half-Heusler MnPtSn / r2SCAN / volumetric mass density: 10.25 g cm⁻³ / decomposition energy ΔE_d (compound minus competing phases): -17 meV per atom / cohesive energy (E_coh): 4.61 eV per atom / electronic density of states at the Fermi level N(E_F): 0.56 per eV per atom
TlAg2RhBr6 (R-3) / HSE06 / calculated smallest valence-to-conduction band separation at the same k-point: 2.45 eV / calculated band-gap energy (incl. SOC): 2.18 eV / calculated minimum direct band gap with spin-orbit coupling: 2.39 eV
Rh2AsTe (P4mm) / r2SCAN+rVV10 / nearest-neighbour Rh–As distance: 2.40 Å / nearest-neighbour Rh–Te distance: 2.58 Å
URu2Zn20 (#227) / r2SCAN / formation energy from the elements: -0.2 eV per atom